PET-OMAD-S (machine-learned potential) gives MgZn4Se4Te in Cm a modulus of rigidity (Hill average) of 22.53 GPa, a modulus of elasticity (Hill average) of 59.50 GPa, a Poisson's ratio (Voigt–Reuss–Hill average) of 0.320, a longitudinal wave velocity of the polycrystalline aggregate of 4.127 km/s, a transverse wave speed cT in a polycrystalline solid of 2.122 km/s and a Debye temperature ΘD from the average sound velocity of 244.6 K.
DFT (r2SCAN) gives PPdSr in I4₁md (-0.5% [100] uniaxial strain) a cell volume per atom of 21.6 Å³ per atom.
DFT (r2SCAN) predicts that Mo₃₆W₆₄ glass (remark: a learned potential made the glass) has a density ρ of 15.448 g/cc, an average coordination number Z of 12.908, a bond length averaged over all bonds of 2.889 angstrom and a formation energy E_f of 0.407 eV per atom.
r2SCAN with HSE06 band edges predicts that Li(Ca) in rock salt CaS in Fm-3m (Δμ at the growth limit of lowest defect ΔHf) (remark: further charges may be stable) has a defect formation enthalpy with the Fermi energy at midgap of 0.18 eV.
HSE12 gives Na₂RbSc₃Se₆ in Cm a minimum optical phonon frequency ω_min at the Γ point (imaginary modes negative) of 78.24 1/cm.
DFT-PBEsol gives In₂Sn₂Sr₃ in Immm a near-Fermi-level density of states (DOS, window half-width ≈ 0.2 eV) of 0.314 states/eV per atom, a modulus of rigidity (Hill average) of 22.87 GPa, a modulus of elasticity (Hill average) of 56.73 GPa, a Poisson's ratio (Voigt–Reuss–Hill average) of 0.240, a longitudinal wave velocity of the polycrystalline aggregate of 3.567 km/s and a transverse wave speed cT in a polycrystalline solid of 2.086 km/s.
SevenNet-l3i5 (machine-learned potential) predicts that Fe2Ni3Ge in P-3m1 has an E_f of -0.13 eV per atom.
r2SCAN+rVV10 with HSE06 band edges gives Mg(Ga) in AlGaInSb₃ in Imm2 a (1-/0) level relative to the valence band maximum of 0.02 eV and a (1-/0) level's depth below the conduction band minimum of 0.93 eV.
PET-OMat-S (machine-learned potential) predicts that InGa6As5Sb2 in Imm2 (at 3 GPa) has a minimum optical phonon frequency ω_min at the Γ point (imaginary modes negative) of 27.85 1/cm.
DFT (r2SCAN) gives MgNi₈Y₃ in R3m a reflectance at 450 nm of 52 %, a reflectance at 550 nm of 57 %, a reflectance at 633 nm of 61 % and a reflectance at 650 nm of 61 %.
PET-MAD-S 1.6 (machine-learned potential) gives In₅Ni₂Zr in I4/mmm ((001) plane strained biaxially by +1%) a strain energy per atom of 1.612 meV per atom and a mean in-plane stress (negative in compression) of 1.378 GPa.
HSE06 + spin-orbit coupling gives valence-band holes in F₈Sb₂Zn in C2/m a peak relaxation-time-normalized power factor at room temperature of 24 ×10¹⁰ W/(m K² s), a peak relaxation-time-normalized power factor at 600 K of 35 ×10¹⁰ W/(m K² s) and a peak relaxation-time-normalized power factor at 900 K of 40 ×10¹⁰ W/(m K² s).
DFT (r2SCAN) predicts that Ga₂HfIr₅ in I4/mmm has an energy above the convex hull of competing phases of 12 meV per atom and a density of states at the Fermi level of 0.35 per eV per atom.
hybrid DFT (HSE06) predicts that SrAuIn2Ge in I4mm (remark: doubtful: it includes the strain energy of another functional's geometry) has an E_f of -0.50 eV per atom.
DFT (r2SCAN) predicts that Cd₄GeHfO₈ in C2/m has a density ρ of 7.286 g/cc, a mean nearest-neighbour distance of 2.033 angstrom, a lattice constant a of 11.29 angstrom, a cell parameter along the b axis of 6.356 angstrom, a c of 6.280 angstrom and an interaxial angle β in the conventional cell of 123.0 deg.
DFT (r2SCAN) predicts that InRh₂Sc in P4/mmm has a main component Vzz of the EFG tensor at In of 3.82 ×10²¹ V/m², an In-site field-gradient asymmetry parameter of 0.00, an In quadrupolar coupling constant CQ (absolute value) of 71.3 MHz and a highest zero-field quadrupole resonance frequency of the In nuclei of 11.9 MHz.